Computed values

* ScNbPd2Sn2 [Pmn21], T/K = 300: DFT-r2SCAN cubic anharmonic force as a percentage of the harmonic force at classical thermal displacements 15, Γ_4ph as a percentage of Γ_total for heat-carrying phonons 3, percentage contribution of tunneling to thermal conductivity 1
* Ba2SnTe2S2 [P21/m], T/K = 300: r2SCAN+rVV10 cubic anharmonic force as a percentage of the harmonic force at classical thermal displacements 20, Γ_4ph as a percentage of Γ_total for heat-carrying phonons 16, percentage contribution of tunneling to thermal conductivity 14
* KTe3O6F [R-3], at 300 K: DFT-r2SCAN cubic anharmonic force as a percentage of the harmonic force at classical thermal displacements 15, Γ_4ph as a percentage of Γ_total for heat-carrying phonons 13, percentage contribution of tunneling to thermal conductivity 39
* Sr3Ga2O6 [I4/mmm], T/K = 300: DFT-r2SCAN cubic anharmonic force as a percentage of the harmonic force at classical thermal displacements 16, Γ_4ph as a percentage of Γ_total for heat-carrying phonons 7, percentage contribution of tunneling to thermal conductivity 10
* Y2Ti2O7 (yttrium dititanate) [C2/m], T/K = 300: DFT-r2SCAN cubic anharmonic force as a percentage of the harmonic force at classical thermal displacements 15, Γ_4ph as a percentage of Γ_total for heat-carrying phonons 23, percentage contribution of tunneling to thermal conductivity 13
* ThNI (thorium nitride iodide) [P4/nmm], T/K = 300: r2SCAN+rVV10 cubic anharmonic force as a percentage of the harmonic force at classical thermal displacements 12, Γ_4ph as a percentage of Γ_total for heat-carrying phonons 13, percentage contribution of tunneling to thermal conductivity 1
* Mg4ZrN4 [P-1], T/K = 600: DFT-r2SCAN cubic anharmonic force as a percentage of the harmonic force at classical thermal displacements 20, Γ_4ph as a percentage of Γ_total for heat-carrying phonons 19, percentage contribution of tunneling to thermal conductivity 23
* PbGaO(BO3) [Pnma], T/K = 300: DFT-r2SCAN cubic anharmonic force as a percentage of the harmonic force at classical thermal displacements 13, Γ_4ph as a percentage of Γ_total for heat-carrying phonons 6, percentage contribution of tunneling to thermal conductivity 10
* ordered Sr0.8Ca0.2Te [I4/mmm], T/K = 300: r2SCAN+rVV10 cubic anharmonic force as a percentage of the harmonic force at classical thermal displacements 18, Γ_4ph as a percentage of Γ_total for heat-carrying phonons 13, percentage contribution of tunneling to thermal conductivity 3
* Sm3Au3Bi4 [I-43d], T/K = 600: r2SCAN+rVV10 cubic anharmonic force as a percentage of the harmonic force at classical thermal displacements 28, Γ_4ph as a percentage of Γ_total for heat-carrying phonons 8, percentage contribution of tunneling to thermal conductivity 21
* NaGeSbO5 [C2/c], T/K = 600: DFT-r2SCAN cubic anharmonic force as a percentage of the harmonic force at classical thermal displacements 21, Γ_4ph as a percentage of Γ_total for heat-carrying phonons 32, percentage contribution of tunneling to thermal conductivity 32
* GaSiO3 [P-31m], T/K = 600: DFT-r2SCAN cubic anharmonic force as a percentage of the harmonic force at classical thermal displacements 15, Γ_4ph as a percentage of Γ_total for heat-carrying phonons 5, percentage contribution of tunneling to thermal conductivity 4
* In4GeS4 [Pa-3], T/K = 300: DFT-r2SCAN cubic anharmonic force as a percentage of the harmonic force at classical thermal displacements 19, Γ_4ph as a percentage of Γ_total for heat-carrying phonons 6, percentage contribution of tunneling to thermal conductivity 5
* Ba2La2O5 [Pnma], T/K = 300: DFT-r2SCAN cubic anharmonic force as a percentage of the harmonic force at classical thermal displacements 18, Γ_4ph as a percentage of Γ_total for heat-carrying phonons 14, percentage contribution of tunneling to thermal conductivity 39
* RbVP2S7 [C2], T/K = 300: r2SCAN+rVV10 cubic anharmonic force as a percentage of the harmonic force at classical thermal displacements 17, Γ_4ph as a percentage of Γ_total for heat-carrying phonons 23, percentage contribution of tunneling to thermal conductivity 21
* NiPdO3 [R-3], at 300 K: r2SCAN+U cubic anharmonic force as a percentage of the harmonic force at classical thermal displacements 13, Γ_4ph as a percentage of Γ_total for heat-carrying phonons 3, percentage contribution of tunneling to thermal conductivity 1
* CsMnBr3 [P63/mmc], at 300 K: r2SCAN+U+rVV10 cubic anharmonic force as a percentage of the harmonic force at classical thermal displacements 26, Γ_4ph as a percentage of Γ_total for heat-carrying phonons 21, percentage contribution of tunneling to thermal conductivity 15
* LaYO2Se [P21/m], T/K = 300: DFT-r2SCAN cubic anharmonic force as a percentage of the harmonic force at classical thermal displacements 14, Γ_4ph as a percentage of Γ_total for heat-carrying phonons 8, percentage contribution of tunneling to thermal conductivity 3
* CoNi3Si8 [Pm-3m], T/K = 300: DFT-r2SCAN cubic anharmonic force as a percentage of the harmonic force at classical thermal displacements 14, Γ_4ph as a percentage of Γ_total for heat-carrying phonons 5, percentage contribution of tunneling to thermal conductivity 2
* half-Heusler ScAuSn, T/K = 300: DFT-r2SCAN cubic anharmonic force as a percentage of the harmonic force at classical thermal displacements 17, Γ_4ph as a percentage of Γ_total for heat-carrying phonons 5, percentage contribution of tunneling to thermal conductivity 1
* luzonite-type In0.25Ga0.75P, T/K = 300: DFT-r2SCAN cubic anharmonic force as a percentage of the harmonic force at classical thermal displacements 16, Γ_4ph as a percentage of Γ_total for heat-carrying phonons 19, percentage contribution of tunneling to thermal conductivity 0.00
* MgSc2Te4 [Fd-3m], T/K = 600: r2SCAN+rVV10 cubic anharmonic force as a percentage of the harmonic force at classical thermal displacements 29, Γ_4ph as a percentage of Γ_total for heat-carrying phonons 20, percentage contribution of tunneling to thermal conductivity 10
* ScHfTaO6 [P42nm], T/K = 600: DFT-r2SCAN cubic anharmonic force as a percentage of the harmonic force at classical thermal displacements 20, Γ_4ph as a percentage of Γ_total for heat-carrying phonons 12, percentage contribution of tunneling to thermal conductivity 16
* CaLa2Te4 [I-42d], T/K = 300: r2SCAN+rVV10 cubic anharmonic force as a percentage of the harmonic force at classical thermal displacements 18, Γ_4ph as a percentage of Γ_total for heat-carrying phonons 13, percentage contribution of tunneling to thermal conductivity 19